Computed values

Within DFT-r2SCAN, intermetallic YZn2Ga3 [#2] is found to have a main component V_zz of the EFG tensor at Y of 2.21 ×10²¹ V/m² and an yttrium electric field gradient (EFG) asymmetry parameter of 0.66.
Within r2SCAN+rVV10, Ba2NiP2 (barium nickel phosphide) [#12] is found to have a main component V_zz of the EFG tensor at Ni of -3.46 ×10²¹ V/m², a nickel electric field gradient (EFG) asymmetry parameter of 0.02, a Ni quadrupolar coupling constant C_Q (absolute value) of 13.6 MHz and a maximum nickel nuclear quadrupole resonance (NQR) frequency of 6.78 MHz.
Within DFT-r2SCAN, Sr2Ti2Sb2OF2 [#139] is found to have a main component V_zz of the EFG tensor at Sr of 1.33 ×10²¹ V/m², a strontium electric field gradient (EFG) asymmetry parameter of 0.08, a Sr quadrupolar coupling constant C_Q (absolute value) of 9.83 MHz, a maximum strontium nuclear quadrupole resonance (NQR) frequency of 1.64 MHz, a main component V_zz of the EFG tensor at Ti of 6.30 ×10²¹ V/m² and a titanium electric field gradient (EFG) asymmetry parameter of 0.05.
Within DFT-r2SCAN, Mg8Ga3Ge2 (magnesium gallium germanide) [#65] is found to have a main component V_zz of the EFG tensor at Ge of 4.70 ×10²¹ V/m², a germanium electric field gradient (EFG) asymmetry parameter of 0.18, a Ge quadrupolar coupling constant C_Q (absolute value) of 22.3 MHz and a maximum germanium nuclear quadrupole resonance (NQR) frequency of 3.70 MHz.
Within DFT-r2SCAN, Ba2LuAuO6 [Fm-3m] is found to have a main component V_zz of the EFG tensor at Ba of 0.00 ×10²¹ V/m², a main component V_zz of the EFG tensor at Lu of 0.00 ×10²¹ V/m², a main component V_zz of the EFG tensor at Au of 0.00 ×10²¹ V/m², a main component V_zz of the EFG tensor at O of 15.5 ×10²¹ V/m², an oxygen electric field gradient (EFG) asymmetry parameter of 0.00 and an O quadrupolar coupling constant C_Q (absolute value) of 9.60 MHz.
Within r2SCAN+rVV10, TlBaLaBr6 (thallium barium lanthanum bromide) [#163] is found to have a main component V_zz of the EFG tensor at La of 2.74 ×10²¹ V/m², a lanthanum electric field gradient (EFG) asymmetry parameter of 0.00, a La quadrupolar coupling constant C_Q (absolute value) of 13.6 MHz, a maximum lanthanum nuclear quadrupole resonance (NQR) frequency of 2.92 MHz, a main component V_zz of the EFG tensor at Br of -6.88 ×10²¹ V/m² and a bromine electric field gradient (EFG) asymmetry parameter of 0.71.
Zr3Rh [Cmcm] was studied in DFT-r2SCAN, where its main component V_zz of the EFG tensor at Rh equals 11.8 ×10²¹ V/m² and its rhodium electric field gradient (EFG) asymmetry parameter equals 0.39.
NaPr2(SO4)2F3 [#15] was studied in DFT-r2SCAN, where its main component V_zz of the EFG tensor at Na equals -0.39 ×10²¹ V/m², its sodium electric field gradient (EFG) asymmetry parameter equals 0.69, its Na quadrupolar coupling constant C_Q (absolute value) equals 0.981 MHz, its maximum sodium nuclear quadrupole resonance (NQR) frequency equals 0.528 MHz, its main component V_zz of the EFG tensor at S equals -0.82 ×10²¹ V/m² and its sulfur electric field gradient (EFG) asymmetry parameter equals 0.88.
Sr6Au3P (strontium gold phosphide) [#14] was studied in DFT-r2SCAN, where its main component V_zz of the EFG tensor at P equals -0.72 ×10²¹ V/m² and its phosphorus electric field gradient (EFG) asymmetry parameter equals 0.70.
Within DFT-r2SCAN, intermetallic Ba3Ga2Al2 [#71] is found to have a main component V_zz of the EFG tensor at Ga of -4.58 ×10²¹ V/m², a gallium electric field gradient (EFG) asymmetry parameter of 0.52, a Ga quadrupolar coupling constant C_Q (absolute value) of 18.9 MHz, a maximum gallium nuclear quadrupole resonance (NQR) frequency of 9.88 MHz, a main component V_zz of the EFG tensor at Al of -1.60 ×10²¹ V/m² and an aluminum electric field gradient (EFG) asymmetry parameter of 0.20.
Within DFT-r2SCAN, Mg2Pd3O8 (magnesium palladium oxide) [#12] is found to have a main component V_zz of the EFG tensor at Mg of 0.78 ×10²¹ V/m², a magnesium electric field gradient (EFG) asymmetry parameter of 0.19, a Mg quadrupolar coupling constant C_Q (absolute value) of 3.77 MHz and a maximum magnesium nuclear quadrupole resonance (NQR) frequency of 1.12 MHz.
intermetallic VNiPd2 [#139] was studied in DFT-r2SCAN, where its main component V_zz of the EFG tensor at V equals 0.11 ×10²¹ V/m², its vanadium electric field gradient (EFG) asymmetry parameter equals 0.25, its V quadrupolar coupling constant C_Q (absolute value) equals 0.142 MHz, its maximum vanadium nuclear quadrupole resonance (NQR) frequency equals 0.030 MHz, its main component V_zz of the EFG tensor at Ni equals -5.93 ×10²¹ V/m² and its nickel electric field gradient (EFG) asymmetry parameter equals 0.21.